Compound, Space group, System, Theory, Remark, Result
pseudobrookite Sc2TiO5, -, hole carriers, HSE06+SOC, -, "S (300 K, doping 1e+18 cm⁻³) 615 μV K⁻¹; S (300 K, doping 1e+19 cm⁻³) 417 μV K⁻¹; S (300 K, doping 1e+20 cm⁻³) 227 μV K⁻¹; S (300 K, doping 1e+21 cm⁻³) 87 μV K⁻¹"
rubidium tetrabromoaurate (RbAuBr4), "P21/c, no. 14", hole carriers, r2SCAN+SOC, "The undoped crystal's own electrons and holes change the coefficient by 10 μV/K or more up to 10¹⁸ per cm³ at 900 K, and the second set's often at heavier doping and lower temperature too. Those values hang on the gap, and on giving electrons and holes the same relaxation time. r2SCAN usually makes a gap too narrow; The holes are so heavy that they may hop rather than move in bands, which the calculation assumes", "S (300 K, doping 1e+18 cm⁻³) 744 μV K⁻¹; S (300 K, doping 1e+19 cm⁻³) 546 μV K⁻¹; S (300 K, doping 1e+20 cm⁻³) 348 μV K⁻¹; S (300 K, doping 1e+21 cm⁻³) 154 μV K⁻¹"
CaGeN2, "I-42d, no. 122", hole carriers, HSE06+SOC, -, "S (300 K, doping 1e+18 cm⁻³) 495 μV K⁻¹; S (300 K, doping 1e+19 cm⁻³) 300 μV K⁻¹; S (300 K, doping 1e+20 cm⁻³) 126 μV K⁻¹; S (300 K, doping 1e+21 cm⁻³) 44 μV K⁻¹"
YInSeS, "P-6m2, no. 187", hole carriers, HSE06+SOC, -, "S (300 K, doping 1e+18 cm⁻³) 339 μV K⁻¹; S (300 K, doping 1e+19 cm⁻³) 157 μV K⁻¹; S (300 K, doping 1e+20 cm⁻³) 44 μV K⁻¹"
monoclinic strontium metaniobate, -, hole carriers, HSE06+SOC, "The holes are so heavy that they may hop rather than move in bands, which the calculation assumes", "S (300 K, doping 1e+18 cm⁻³) 768 μV K⁻¹; S (300 K, doping 1e+19 cm⁻³) 570 μV K⁻¹; S (300 K, doping 1e+20 cm⁻³) 373 μV K⁻¹; S (300 K, doping 1e+21 cm⁻³) 183 μV K⁻¹"
chromyl fluoride (CrO2F2), "P21/c, no. 14", conduction electrons, HSE06+SOC, "The electrons are so heavy that they may hop rather than move in bands, which the calculation assumes", "S (300 K, doping 1e+18 cm⁻³) -782 μV K⁻¹; S (300 K, doping 1e+19 cm⁻³) -584 μV K⁻¹; S (300 K, doping 1e+20 cm⁻³) -386 μV K⁻¹; S (300 K, doping 1e+21 cm⁻³) -188 μV K⁻¹"
La3CuSiS7, P63, electrons, r2SCAN+SOC, -, "S (300 K, doping 1e+18 cm⁻³) -548 μV K⁻¹; S (300 K, doping 1e+19 cm⁻³) -351 μV K⁻¹; S (300 K, doping 1e+20 cm⁻³) -163 μV K⁻¹"
Zn3BeSe4, "P-43m, no. 215", hole carriers, r2SCAN+SOC, -, "S (300 K, doping 1e+18 cm⁻³) 521 μV K⁻¹; S (300 K, doping 1e+19 cm⁻³) 325 μV K⁻¹; S (300 K, doping 1e+20 cm⁻³) 148 μV K⁻¹; S (300 K, doping 1e+21 cm⁻³) 50 μV K⁻¹"
rhombohedral alite (tricalcium silicate), -, hole carriers, r2SCAN+SOC, -, "S (300 K, doping 1e+18 cm⁻³) 700 μV K⁻¹; S (300 K, doping 1e+19 cm⁻³) 501 μV K⁻¹; S (300 K, doping 1e+20 cm⁻³) 304 μV K⁻¹; S (300 K, doping 1e+21 cm⁻³) 112 μV K⁻¹"
SrAg2Te2, "P-3m1, no. 164", conduction electrons, HSE06+SOC, -, "S (300 K, doping 1e+18 cm⁻³) -246 μV K⁻¹; S (300 K, doping 1e+19 cm⁻³) -89 μV K⁻¹; S (300 K, doping 1e+20 cm⁻³) -25 μV K⁻¹"
BaSrMgTeO6, F-43m, holes, HSE06+SOC, -, "S (300 K, doping 1e+18 cm⁻³) 727 μV K⁻¹; S (300 K, doping 1e+19 cm⁻³) 529 μV K⁻¹; S (300 K, doping 1e+20 cm⁻³) 333 μV K⁻¹; S (300 K, doping 1e+21 cm⁻³) 151 μV K⁻¹"
SrYAgTe2S, "Cmcm, no. 63", hole carriers, r2SCAN+SOC, "The undoped crystal's own electrons and holes change the coefficient by 10 μV/K or more up to 10¹⁸ per cm³ at 900 K, and the second set's often at heavier doping and lower temperature too. Those values hang on the gap, and on giving electrons and holes the same relaxation time. r2SCAN usually makes a gap too narrow. HSE06 gives these bands a gap of 1.39 eV", "S (300 K, doping 1e+18 cm⁻³) 435 μV K⁻¹; S (300 K, doping 1e+19 cm⁻³) 252 μV K⁻¹; S (300 K, doping 1e+20 cm⁻³) 123 μV K⁻¹; S (300 K, doping 1e+21 cm⁻³) 25 μV K⁻¹"
octalithium silicate (Li8SiO6), "P63cm, no. 185", conduction electrons, HSE06+SOC, -, "S (300 K, doping 1e+18 cm⁻³) -433 μV K⁻¹; S (300 K, doping 1e+19 cm⁻³) -239 μV K⁻¹; S (300 K, doping 1e+20 cm⁻³) -84 μV K⁻¹"
BaZnAs2O7, "P21/c, no. 14", conduction electrons, r2SCAN+SOC, -, "S (300 K, doping 1e+18 cm⁻³) -390 μV K⁻¹; S (300 K, doping 1e+19 cm⁻³) -201 μV K⁻¹; S (300 K, doping 1e+20 cm⁻³) -63 μV K⁻¹"
MgIn2Te4, I-4, electrons, HSE06+SOC, -, "S (300 K, doping 1e+18 cm⁻³) -275 μV K⁻¹; S (300 K, doping 1e+19 cm⁻³) -118 μV K⁻¹; S (300 K, doping 1e+20 cm⁻³) -90 μV K⁻¹; S (300 K, doping 1e+21 cm⁻³) -46 μV K⁻¹"
ScPSe2S2, "P-1, no. 2", hole carriers, r2SCAN+SOC, -, "S (300 K, doping 1e+18 cm⁻³) 649 μV K⁻¹; S (300 K, doping 1e+19 cm⁻³) 451 μV K⁻¹; S (300 K, doping 1e+20 cm⁻³) 257 μV K⁻¹; S (300 K, doping 1e+21 cm⁻³) 96 μV K⁻¹"
SrBiO3, "R3, no. 146", hole carriers, r2SCAN+SOC, "The holes are so heavy that they may hop rather than move in bands, which the calculation assumes", "S (300 K, doping 1e+18 cm⁻³) 841 μV K⁻¹; S (300 K, doping 1e+19 cm⁻³) 643 μV K⁻¹; S (300 K, doping 1e+20 cm⁻³) 444 μV K⁻¹; S (300 K, doping 1e+21 cm⁻³) 242 μV K⁻¹"
YGaI, "P-3m1, no. 164", hole carriers, r2SCAN+SOC, "The undoped crystal's own electrons and holes change the coefficient by 10 μV/K or more up to 10²¹ per cm³ at 300 K, up to 10²¹ at 600 K and up to 10²¹ at 900 K, and the second set's often at heavier doping and lower temperature too. Those values, of which some even have their sign reversed, hang on the overlap, and on giving electrons and holes the same relaxation time. r2SCAN can close a real gap. HSE06 gives these bands no gap", "S (300 K, doping 1e+18 cm⁻³) -45 μV K⁻¹; S (300 K, doping 1e+19 cm⁻³) -45 μV K⁻¹; S (300 K, doping 1e+20 cm⁻³) -47 μV K⁻¹"
strontium zirconium oxide (SrZrO3), "Cmcm, no. 63", conduction electrons, r2SCAN+SOC, -, "S (300 K, doping 1e+18 cm⁻³) -474 μV K⁻¹; S (300 K, doping 1e+19 cm⁻³) -280 μV K⁻¹; S (300 K, doping 1e+20 cm⁻³) -115 μV K⁻¹; S (300 K, doping 1e+21 cm⁻³) -51 μV K⁻¹"
CeTi2O6, "C2/c, no. 15", hole carriers, r2SCAN+SOC, -, "S (300 K, doping 1e+18 cm⁻³) 722 μV K⁻¹; S (300 K, doping 1e+19 cm⁻³) 524 μV K⁻¹; S (300 K, doping 1e+20 cm⁻³) 328 μV K⁻¹; S (300 K, doping 1e+21 cm⁻³) 152 μV K⁻¹"
LaY7O12, "I212121, no. 24", conduction electrons, HSE06+SOC, -, "S (300 K, doping 1e+18 cm⁻³) -416 μV K⁻¹; S (300 K, doping 1e+19 cm⁻³) -224 μV K⁻¹; S (300 K, doping 1e+20 cm⁻³) -75 μV K⁻¹"
AgAlGe2O6, "C2/c, no. 15", conduction electrons, r2SCAN+SOC, -, "S (300 K, doping 1e+18 cm⁻³) -380 μV K⁻¹; S (300 K, doping 1e+19 cm⁻³) -191 μV K⁻¹; S (300 K, doping 1e+20 cm⁻³) -58 μV K⁻¹"
SeS2, C2, electrons, HSE06+SOC, -, "S (300 K, doping 1e+18 cm⁻³) -499 μV K⁻¹; S (300 K, doping 1e+19 cm⁻³) -304 μV K⁻¹; S (300 K, doping 1e+20 cm⁻³) -138 μV K⁻¹; S (300 K, doping 1e+21 cm⁻³) -80 μV K⁻¹"
orthorhombic perovskite YGaO3, -, conduction electrons, HSE06+SOC, -, "S (300 K, doping 1e+18 cm⁻³) -389 μV K⁻¹; S (300 K, doping 1e+19 cm⁻³) -200 μV K⁻¹; S (300 K, doping 1e+20 cm⁻³) -62 μV K⁻¹"